Simulation summary

We ran MACE-MPA-0+D3(BJ) (machine-learned potential) on YHSe2 (No. 31) and found that its unit cell volume (8 atoms) is 188.9 Å³.